DFT results

With r²SCAN+rVV10, we obtain for SnAg2BaS4 [I222] a mass density of 5.04 g/cm3, an energy above the convex hull of competing phases of -31 meV/atom and a cohesive energy of the solid of 3.97 eV atom⁻¹. When SnAg2BaS4 (I222) is measured, the density is 4.99 g/cm³ (orthorhombic, single crystal, X-ray density). Calculations on AgIrNa2H6 [P-3m1] with r²SCAN shifted to the HSE06 gap yield a no(589 nm) of 1.89 and a refractive index n in the crystallographic c direction at λ = 589 nm of 2.13.